r²SCAN gives Ba$_3$Ag$_2$Au (Cmmm) a plasma frequency of 4.40 eV, a Fermi velocity v$_F$ (rms) of 5.24 ×10⁵ m/s, a resistivity–mean free path product (ρλ) of 14.1 ×10⁻¹⁶ Ω m², an ω$_p$,min of 4.38 eV, a maximum Drude plasma frequency of 4.43 eV and a resistivity scaling figure of merit ρλ for the best axis of 13.9 ×10⁻¹⁶ Ω m².

r2SCAN+rVV10 gives tin sesquiselenide (Sn$_2$Se$_3$) (P$\bar{3}$m1) a plasma frequency of 2.89 eV, a Fermi velocity v$_F$ (rms) of 5.11 ×10⁵ m/s, a resistivity–mean free path product (ρλ) of 31.7 ×10⁻¹⁶ Ω m², an ω$_p$,min of 2.54 eV, a maximum Drude plasma frequency of 3.05 eV and a resistivity scaling figure of merit ρλ for the best axis of 29.0 ×10⁻¹⁶ Ω m².

r²SCAN gives HfSb (P6$_3$/mmc) a plasma frequency of 3.60 eV, a Fermi velocity v$_F$ (rms) of 4.83 ×10⁵ m/s, a resistivity–mean free path product (ρλ) of 19.6 ×10⁻¹⁶ Ω m², an ω$_p$,min of 2.56 eV, a maximum Drude plasma frequency of 5.08 eV and a resistivity scaling figure of merit ρλ for the best axis of 10.7 ×10⁻¹⁶ Ω m².

r²SCAN predicts that CoNi$_5$Pt$_6$ (Immm) has a plasma frequency of 6.01 eV, a Fermi velocity v$_F$ (rms) of 4.53 ×10⁵ m/s, a resistivity–mean free path product (ρλ) of 7.93 ×10⁻¹⁶ Ω m², an ω$_p$,min of 5.75 eV, a maximum Drude plasma frequency of 6.19 eV and a resistivity scaling figure of merit ρλ for the best axis of 7.43 ×10⁻¹⁶ Ω m².

r²SCAN gives Sc$_4$C (P$\bar{3}$m1) a plasma frequency of 2.20 eV, a Fermi velocity v$_F$ (rms) of 2.55 ×10⁵ m/s, a resistivity–mean free path product (ρλ) of 27.6 ×10⁻¹⁶ Ω m², an ω$_p$,min of 0.56 eV, a maximum Drude plasma frequency of 2.67 eV and a resistivity scaling figure of merit ρλ for the best axis of 19.0 ×10⁻¹⁶ Ω m².

r²SCAN predicts that La$_6$Au$_2$N (P2$_1$/c) has a plasma frequency of 1.74 eV, a Fermi velocity v$_F$ (rms) of 2.04 ×10⁵ m/s, a resistivity–mean free path product (ρλ) of 35.4 ×10⁻¹⁶ Ω m², an ω$_p$,min of 1.58 eV, a maximum Drude plasma frequency of 1.82 eV and a resistivity scaling figure of merit ρλ for the best axis of 32.3 ×10⁻¹⁶ Ω m².

r²SCAN gives Ca$_4$ZnIn$_2$ (R$\bar{3}$m) a plasma frequency of 2.61 eV, a Fermi velocity v$_F$ (rms) of 3.35 ×10⁵ m/s, a resistivity–mean free path product (ρλ) of 27.2 ×10⁻¹⁶ Ω m², an ω$_p$,min of 2.37 eV, a maximum Drude plasma frequency of 2.72 eV and a resistivity scaling figure of merit ρλ for the best axis of 25.2 ×10⁻¹⁶ Ω m².

r²SCAN predicts that Ti$_3$Ta$_3$Pt$_2$ (R32) has a plasma frequency of 3.48 eV, a Fermi velocity v$_F$ (rms) of 3.85 ×10⁵ m/s, a resistivity–mean free path product (ρλ) of 16.9 ×10⁻¹⁶ Ω m², an ω$_p$,min of 3.47 eV, a maximum Drude plasma frequency of 3.48 eV and a resistivity scaling figure of merit ρλ for the best axis of 16.8 ×10⁻¹⁶ Ω m².

r²SCAN gives TiNb$_2$Mo$_6$ (P$\bar{1}$) a plasma frequency of 6.42 eV, a Fermi velocity v$_F$ (rms) of 6.51 ×10⁵ m/s, a resistivity–mean free path product (ρλ) of 8.55 ×10⁻¹⁶ Ω m², an ω$_p$,min of 5.39 eV, a maximum Drude plasma frequency of 7.40 eV and a resistivity scaling figure of merit ρλ for the best axis of 6.54 ×10⁻¹⁶ Ω m².

r²SCAN predicts that CaMgPt (Pnma) has a plasma frequency of 4.29 eV, a Fermi velocity v$_F$ (rms) of 6.77 ×10⁵ m/s, a resistivity–mean free path product (ρλ) of 19.2 ×10⁻¹⁶ Ω m², an ω$_p$,min of 4.11 eV, a maximum Drude plasma frequency of 4.48 eV and a resistivity scaling figure of merit ρλ for the best axis of 17.0 ×10⁻¹⁶ Ω m².

r2SCAN+rVV10 predicts that Ba$_2$Ag$_3$ZnBi$_4$ (P$\bar{4}$m2) has a plasma frequency of 3.84 eV, a Fermi velocity v$_F$ (rms) of 10.3 ×10⁵ m/s, a resistivity–mean free path product (ρλ) of 38.0 ×10⁻¹⁶ Ω m², an ω$_p$,min of 0.55 eV, a maximum Drude plasma frequency of 4.69 eV and a resistivity scaling figure of merit ρλ for the best axis of 25.7 ×10⁻¹⁶ Ω m².

r²SCAN predicts that HfPdCu$_2$ (Pmmn) has a plasma frequency of 4.19 eV, a Fermi velocity v$_F$ (rms) of 4.72 ×10⁵ m/s, a resistivity–mean free path product (ρλ) of 15.3 ×10⁻¹⁶ Ω m², an ω$_p$,min of 3.60 eV, a maximum Drude plasma frequency of 5.08 eV and a resistivity scaling figure of merit ρλ for the best axis of 10.6 ×10⁻¹⁶ Ω m².

r²SCAN predicts that Y$_4$Ru$_3$Ga (P4/mmm) has a plasma frequency of 4.87 eV, a Fermi velocity v$_F$ (rms) of 5.70 ×10⁵ m/s, a resistivity–mean free path product (ρλ) of 12.5 ×10⁻¹⁶ Ω m², an ω$_p$,min of 4.74 eV, a maximum Drude plasma frequency of 5.12 eV and a resistivity scaling figure of merit ρλ for the best axis of 11.9 ×10⁻¹⁶ Ω m².

r²SCAN predicts that AuGa5 (C2/m) has a plasma frequency of 5.88 eV, a Fermi velocity v$_F$ (rms) of 9.03 ×10⁵ m/s, a resistivity–mean free path product (ρλ) of 14.0 ×10⁻¹⁶ Ω m², an ω$_p$,min of 4.79 eV, a maximum Drude plasma frequency of 7.50 eV and a resistivity scaling figure of merit ρλ for the best axis of 9.19 ×10⁻¹⁶ Ω m².

r²SCAN gives Ta$_2$CuAu (P4mm) a plasma frequency of 6.21 eV, a Fermi velocity v$_F$ (rms) of 6.08 ×10⁵ m/s, a resistivity–mean free path product (ρλ) of 8.51 ×10⁻¹⁶ Ω m², an ω$_p$,min of 4.99 eV, a maximum Drude plasma frequency of 6.73 eV and a resistivity scaling figure of merit ρλ for the best axis of 6.93 ×10⁻¹⁶ Ω m².

r²SCAN predicts that Pd$_3$Pt$_2$Ag$_3$ (Immm) has a plasma frequency of 5.27 eV, a Fermi velocity v$_F$ (rms) of 5.11 ×10⁵ m/s, a resistivity–mean free path product (ρλ) of 10.6 ×10⁻¹⁶ Ω m², an ω$_p$,min of 4.61 eV, a maximum Drude plasma frequency of 5.65 eV and a resistivity scaling figure of merit ρλ for the best axis of 9.05 ×10⁻¹⁶ Ω m².

r²SCAN gives LaPdSn5 (P4/mmm) a plasma frequency of 5.14 eV, a Fermi velocity v$_F$ (rms) of 7.38 ×10⁵ m/s, a resistivity–mean free path product (ρλ) of 14.9 ×10⁻¹⁶ Ω m², an ω$_p$,min of 5.02 eV, a maximum Drude plasma frequency of 5.19 eV and a resistivity scaling figure of merit ρλ for the best axis of 14.3 ×10⁻¹⁶ Ω m².

r2SCAN+rVV10 gives BaRuSnP (P4/nmm) a plasma frequency of 5.07 eV, a Fermi velocity v$_F$ (rms) of 8.51 ×10⁵ m/s, a resistivity–mean free path product (ρλ) of 19.5 ×10⁻¹⁶ Ω m², an ω$_p$,min of 1.39 eV, a maximum Drude plasma frequency of 6.13 eV and a resistivity scaling figure of merit ρλ for the best axis of 13.8 ×10⁻¹⁶ Ω m².

r²SCAN predicts that Cr$_2$Pd$_9$Cu (P4/mmm) has a plasma frequency of 3.58 eV, a Fermi velocity v$_F$ (rms) of 2.32 ×10⁵ m/s, a resistivity–mean free path product (ρλ) of 10.6 ×10⁻¹⁶ Ω m², an ω$_p$,min of 3.08 eV, a maximum Drude plasma frequency of 3.81 eV and a resistivity scaling figure of merit ρλ for the best axis of 9.46 ×10⁻¹⁶ Ω m².

r²SCAN predicts that Mg$_2$Ag$_3$Zn (Cmmm) has a plasma frequency of 7.27 eV, a Fermi velocity v$_F$ (rms) of 12.3 ×10⁵ m/s, a resistivity–mean free path product (ρλ) of 11.9 ×10⁻¹⁶ Ω m², an ω$_p$,min of 6.60 eV, a maximum Drude plasma frequency of 7.89 eV and a resistivity scaling figure of merit ρλ for the best axis of 10.3 ×10⁻¹⁶ Ω m².

r²SCAN gives Sc$_5$Zn$_{24}$ (I$\bar{4}$3m) a plasma frequency of 3.05 eV, a Fermi velocity v$_F$ (rms) of 4.50 ×10⁵ m/s and a resistivity–mean free path product (ρλ) of 28.2 ×10⁻¹⁶ Ω m².

r²SCAN gives Zr$_2$MnGa$_8$ (P4/mmm) a plasma frequency of 3.65 eV, a Fermi velocity v$_F$ (rms) of 5.23 ×10⁵ m/s, a resistivity–mean free path product (ρλ) of 21.0 ×10⁻¹⁶ Ω m², an ω$_p$,min of 3.56 eV, a maximum Drude plasma frequency of 3.82 eV and a resistivity scaling figure of merit ρλ for the best axis of 19.2 ×10⁻¹⁶ Ω m².

r2SCAN+U gives FeAlO4 (I41md) a plasma frequency of 1.89 eV, a Fermi velocity v$_F$ (rms) of 2.90 ×10⁵ m/s, a resistivity–mean free path product (ρλ) of 42.9 ×10⁻¹⁶ Ω m², an ω$_p$,min of 0.88 eV, a maximum Drude plasma frequency of 2.23 eV and a resistivity scaling figure of merit ρλ for the best axis of 32.2 ×10⁻¹⁶ Ω m².

r²SCAN predicts that Y$_4$CS$_3$ (Cmmm) has a plasma frequency of 3.62 eV, a Fermi velocity v$_F$ (rms) of 6.16 ×10⁵ m/s, a resistivity–mean free path product (ρλ) of 24.4 ×10⁻¹⁶ Ω m², an ω$_p$,min of 3.56 eV, a maximum Drude plasma frequency of 3.68 eV and a resistivity scaling figure of merit ρλ for the best axis of 23.0 ×10⁻¹⁶ Ω m².

r2SCAN+rVV10 predicts that La$_4$PSe$_3$ (I4/mmm) has a plasma frequency of 4.65 eV, a Fermi velocity v$_F$ (rms) of 7.08 ×10⁵ m/s, a resistivity–mean free path product (ρλ) of 16.6 ×10⁻¹⁶ Ω m², an ω$_p$,min of 4.06 eV, a maximum Drude plasma frequency of 4.92 eV and a resistivity scaling figure of merit ρλ for the best axis of 15.0 ×10⁻¹⁶ Ω m².

r²SCAN gives Ce$_3$NdPm$_2$N$_6$ (C2/m) a plasma frequency of 2.32 eV, a Fermi velocity v$_F$ (rms) of 2.52 ×10⁵ m/s, a resistivity–mean free path product (ρλ) of 27.2 ×10⁻¹⁶ Ω m², an ω$_p$,min of 1.88 eV, a maximum Drude plasma frequency of 2.54 eV and a resistivity scaling figure of merit ρλ for the best axis of 23.3 ×10⁻¹⁶ Ω m².

r2SCAN+rVV10 gives PdAlTe$_4$ (C2/m) a plasma frequency of 3.62 eV, a Fermi velocity v$_F$ (rms) of 5.50 ×10⁵ m/s, a resistivity–mean free path product (ρλ) of 22.2 ×10⁻¹⁶ Ω m², an ω$_p$,min of 2.63 eV, a maximum Drude plasma frequency of 4.19 eV and a resistivity scaling figure of merit ρλ for the best axis of 17.8 ×10⁻¹⁶ Ω m².

r²SCAN predicts that La$_8$CuIn$_2$ (C2/m) has a plasma frequency of 2.03 eV, a Fermi velocity v$_F$ (rms) of 2.56 ×10⁵ m/s, a resistivity–mean free path product (ρλ) of 32.5 ×10⁻¹⁶ Ω m², an ω$_p$,min of 1.76 eV, a maximum Drude plasma frequency of 2.33 eV and a resistivity scaling figure of merit ρλ for the best axis of 26.5 ×10⁻¹⁶ Ω m².

r²SCAN gives Mo$_5$Re$_{24}$ (I$\bar{4}$3m) a plasma frequency of 1.87 eV, a Fermi velocity v$_F$ (rms) of 1.50 ×10⁵ m/s and a resistivity–mean free path product (ρλ) of 23.8 ×10⁻¹⁶ Ω m².

r²SCAN predicts that La$_2$MgGa (Cmcm) has a plasma frequency of 2.80 eV, a Fermi velocity v$_F$ (rms) of 3.39 ×10⁵ m/s, a resistivity–mean free path product (ρλ) of 22.3 ×10⁻¹⁶ Ω m², an ω$_p$,min of 1.96 eV, a maximum Drude plasma frequency of 3.24 eV and a resistivity scaling figure of merit ρλ for the best axis of 17.0 ×10⁻¹⁶ Ω m².

r²SCAN predicts that Mg$_8$NiRh$_2$ (C2/m) has a plasma frequency of 4.55 eV, a Fermi velocity v$_F$ (rms) of 6.24 ×10⁵ m/s, a resistivity–mean free path product (ρλ) of 15.5 ×10⁻¹⁶ Ω m², an ω$_p$,min of 4.13 eV, a maximum Drude plasma frequency of 4.77 eV and a resistivity scaling figure of merit ρλ for the best axis of 14.3 ×10⁻¹⁶ Ω m².

r²SCAN predicts that LiZnGe (P$\bar{6}$m2) has a plasma frequency of 3.98 eV, a Fermi velocity v$_F$ (rms) of 8.03 ×10⁵ m/s, a resistivity–mean free path product (ρλ) of 25.5 ×10⁻¹⁶ Ω m², an ω$_p$,min of 2.46 eV, a maximum Drude plasma frequency of 4.55 eV and a resistivity scaling figure of merit ρλ for the best axis of 20.0 ×10⁻¹⁶ Ω m².